Computed values

compound, symmetry, method, result
zincblende CdTe, -, AFQMC, conventional cell volume (Z = 4) 275.0 Å³
orthorhombic B2Fe5Tm, Immm, r2SCAN, conventional cell volume 184.3 Å³; number of formula units Z 2; volume per atom 11.52 Å³